{"compound": "SiH on BiOI", "method": "r2SCAN+rVV10 with HSE06 band edges", "remark": "this method failed a lab check: barrier for holes", "VBO (BiOI − SiH) [eV]": -1.24}
{"compound": "YOI on PtSeS", "method": "r2SCAN+rVV10 with HSE06 band edges", "remark": "this method failed a lab check: barrier for holes", "VBO (PtSeS − YOI) [eV]": 0.170}
{"compound": "CdI2/SnSe2 heterobilayer", "method": "r2SCAN+rVV10 with HSE06 band edges", "remark": "this method failed a lab check: barrier for holes", "VBO (SnSe2 − CdI2) [eV]": 0.179}
{"compound": "WSeTe/MoSSe heterobilayer", "method": "r2SCAN+rVV10 with HSE06 band edges", "remark": "this method failed a lab check: barrier for holes", "VBO (MoSSe − WSeTe) [eV]": -0.866}
{"compound": "MoSe2/TeO2 heterobilayer", "method": "r2SCAN+rVV10 with HSE06 band edges", "remark": "this method failed a lab check: barrier for holes", "VBO (TeO2 − MoSe2) [eV]": -1.031}
{"compound": "PtSSe/SnSb2Te4 heterobilayer", "method": "r2SCAN+rVV10 with HSE06 band edges", "remark": "this method failed a lab check: barrier for holes", "VBO (SnSb2Te4 − PtSSe) [eV]": 0.880}
{"compound": "ZrSeS on WSTe", "method": "r2SCAN+rVV10 with HSE06 band edges", "remark": "unreliable, as it has next to no gap; this method failed a lab check: barrier for holes", "VBO (WSTe − ZrSeS) [eV]": 1.113}
{"compound": "MoTeSe/WSe2 heterobilayer", "method": "r2SCAN+rVV10 with HSE06 band edges", "remark": "this method failed a lab check: barrier for holes", "VBO (WSe2 − MoTeSe) [eV]": 0.500}
{"compound": "MgI2/Sb2Te3 heterobilayer", "method": "r2SCAN+rVV10 with HSE06 band edges", "remark": "this method failed a lab check: barrier for holes", "VBO (Sb2Te3 − MgI2) [eV]": 1.61}
{"compound": "WTeSe/ZrNBr heterobilayer", "method": "r2SCAN+rVV10 with HSE06 band edges", "remark": "this method failed a lab check: barrier for holes", "VBO (ZrNBr − WTeSe) [eV]": -1.63}
{"compound": "In2Se3-oct/CdI2 heterobilayer", "method": "r2SCAN+rVV10 with HSE06 band edges", "remark": "this method failed a lab check: barrier for holes", "VBO (CdI2 − In2Se3-oct) [eV]": 0.204}
{"compound": "HfS2/MoSi2N4 heterobilayer", "method": "r2SCAN+rVV10 with HSE06 band edges", "remark": "this method failed a lab check: barrier for holes", "VBO (MoSi2N4 − HfS2) [eV]": 0.929}